Calculated properties

1. cubic PtGeBi (P213): DFT (r2SCAN) heat of formation -0.24 eV atom⁻¹
2. tetragonal Au3BiSe4 (I-42m): optB88-vdW (remark: doubtful: it includes the strain energy of another functional's geometry) heat of formation 0.06 eV atom⁻¹
3. trigonal RbKAg2Te2 (P-3m1): MACE-MPA-0 (machine-learned potential) heat of formation -0.68 eV atom⁻¹
4. Ba2CuO3 (Immm): DFT (r2SCAN) heat of formation -2.19 eV atom⁻¹